Simulation summary

1. cubic SrTiO3 (Pm-3m), zirconium dopant on a strontium site: r2SCAN with HSE06 band edges (remark: further charges may be stable; The perfect crystal gains by a distortion that a defect or a carrier set off in another calculation, so it is probably unstable at 0 K, and these numbers are for the undistorted form) ε(+2/+1) − Ev 3.33 eV, Ec − ε(+2/+1) 0.00 eV, ε(+1/0) − Ev 3.34 eV, Ec − ε(+1/0) 0.00 eV
2. Sc2Mg2Pd (I4/mmm): r²SCAN density of electronic states at εF 0.46 per eV per atom
3. C16H14OS (Pc): r2SCAN+rVV10 C44 6.5 GPa, C55 4.8 GPa, C66 1.6 GPa, C15 2.6 GPa, C25 -0.6 GPa, C35 1.0 GPa
4. Pd2CuAl3 (P-3m1): r²SCAN wavelength of the reflectance dip 620 nm, R_min at the reflectivity dip 43 %
5. KNdS2 (R-3m): HSE total magnetic moment per atom 0.75 μB/atom
6. PdAuF5 (P-1), at 300 K: r²SCAN frequency at 50% cumulative lattice thermal conductivity 46 1/cm, frequency at 90% cumulative lattice thermal conductivity 174 1/cm
7. MgCuSi2As4 (I-4): r²SCAN C11 93.9 GPa, C12 66.4 GPa, C13 61.3 GPa, C33 81.7 GPa, C44 26.9 GPa, C66 41.0 GPa
8. a-GeTeS (atomic ratio Ge:Te:S = 17:33:50): r2SCAN+rVV10 (remark: a learned potential made the glass) harmonic specific heat at 100 K 0.218 kJ/(kg K), harmonic specific heat at 150 K 0.267 kJ/(kg K), harmonic specific heat at 200 K 0.296 kJ/(kg K), harmonic specific heat at 250 K 0.313 kJ/(kg K), harmonic specific heat at 300 K 0.324 kJ/(kg K), harmonic specific heat at 400 K 0.336 kJ/(kg K)
9. Y5PSe4 (I4/mmm): r²SCAN Vzz(P) -1.57 ×10²¹ V/m², quadrupole asymmetry parameter for phosphorus 0.00
10. FePd6Zn2 (P42/mnm): r²SCAN avg. Bader vol. (Fe) 10.1 Å^3, avg. Bader vol. (Pd) 16.1 Å^3, avg. Bader vol. (Zn) 11.0 Å^3
11. russellite Bi2WO6, based on the r2SCAN crystal structure: QSGW theoretical Eg^dir 4.43 eV
12. Ni2InSbO6 (R3): r2SCAN+U K0 186 GPa
13. PdCr2S4 (Fd-3m): r2SCAN with spin–orbit coupling magnetic polarization J (spin only) 0.44 T
14. SrCaMgBi2 (Cmc21): r2SCAN and r2SCAN+rVV10 largest linear electro-optic coefficient 2.56 pm/V, max. electro-optic FOM (n³r) 90.3 pm/V, max. EO figure of merit n³r/εr (εr parallel to the field) 4.29 pm/V
15. Sr2MnO4 (I4/mmm): r2SCAN+U one-dimensional r.m.s. amplitude of vibration of strontium atoms at 298 K 0.070 angstrom, one-dimensional r.m.s. amplitude of vibration of manganese atoms at 298 K 0.053 angstrom, one-dimensional r.m.s. amplitude of vibration of oxygen atoms at 298 K 0.078 angstrom
16. MnFe8 (I4/mmm): r²SCAN width of the hyperbolic frequency range 0.00 eV, absorptive part ε2 of the interband dielectric function averaged from 800 to 2500 nm 45
17. CaBiO3 (P21/c), (010) surface, ending in O over O and CaO, from the bulk band edges: r²SCAN CBM depth below vacuum 3.93 eV
18. WVTe4 (R3m): LDA total magnetic moment per atom 0.15 μB/atom
19. CaZrGeO5 (P-1), F on O's site, site 2i at 0.28 0.37 0.6: r2SCAN with HSE06 band edges ε(+1/−1) − Ev 3.88 eV, Ec − ε(+1/−1) 1.78 eV
20. Fe5Si3O12 (Cc): r2SCAN+U shifted to the HSE06 gap theoretical optical absorption onset relative to Eg 0.21 eV, direct absorption onset at α = 10 μm⁻¹ 4.17 eV, direct contribution to the absorption coefficient at 589 nm 0.00 per μm, ideal PCE at 0.5 μm absorber thickness (direct transitions only) 6.8 %
21. CsInP2O7 (P21/c): r²SCAN wavenumber of the most intense infrared band 1159 1/cm, intensity of the strongest infrared line 1567 km/mol, total infrared intensity 7329 km/mol, highest LO frequency of the IR-active modes 1253 1/cm
22. BiP5 (P21): r²SCAN ΔEf 0.04 eV per atom
23. ZrPd2Cu (Pmmn): r²SCAN resistivity–mean free path product along the worst axis 22.4 ×10⁻¹⁶ Ω m²
24. AgCr2PaO8 (I-4m2): r²SCAN electron occupation of the 5f subshell per protactinium atom 1.5, mean energy of the filled protactinium 5f states measured from the valence band edge -3.68 eV, electron occupation of the 2p subshell per oxygen atom 4.7, mean energy of the filled oxygen 2p states measured from the valence band edge -4.32 eV
25. CdHfF6 (R-3), at 6 GPa: N12-SX theoretical smallest valence-to-conduction band gap at the same k-point 8.259 eV
26. La3CuO2Se3 (Pnma): r2SCAN with spin–orbit coupling r2SCAN-calculated gap including spin-orbit effects 1.02 eV
27. Sr3Si2B6O16 (P-1), free holes: HSE06 with spin–orbit coupling (remark: The holes are so heavy that they may hop rather than move in bands, which the calculation assumes) peak relaxation-time-normalized power factor at 300 K 8.6 ×10¹⁰ W/(m K² s), peak relaxation-time-normalized power factor at 600 K 9.6 ×10¹⁰ W/(m K² s), peak relaxation-time-normalized power factor at 900 K 8.7 ×10¹⁰ W/(m K² s)
28. RbCeAuSe3 (Cmcm): r2SCAN+rVV10 ΔE_hull 0.0 meV per atom, atomization energy per atom 4.24 eV per atom, crystallographic density Dx 6.47 g/cm^3, formation energy E_f calculated with spin–orbit coupling (SOC) -1.395 eV per atom
29. NaVN2 (I-42d): r²SCAN Eg (r2SCAN, no SOC) 1.75 eV
30. LaRu2SiAs (I4mm): r²SCAN K0 129 GPa
31. La2Ag3Au4 (Fmmm): r²SCAN width of the hyperbolic frequency range 0.00 eV, absorptive part ε2 of the interband dielectric function averaged from 800 to 2500 nm 37
32. GeSe2 (P41212): PET-MAD-S 1.6 (machine-learned potential) lowest zone-center optical phonon frequency (negative if imaginary) 27.96 1/cm